formula & space group & theory & optical absorption per unit volume of a small spherical particle in water between 400 and 700 nm [μm²/μm³] & optical absorption per unit volume of a small spherical particle in water between 700 and 1350 nm [μm²/μm³] \\
\hline
YNi4Si & #65 & r2SCAN & 22 & 4.3 \\
Ta2GaC & #160 & r2SCAN & 13 & 5.1 \\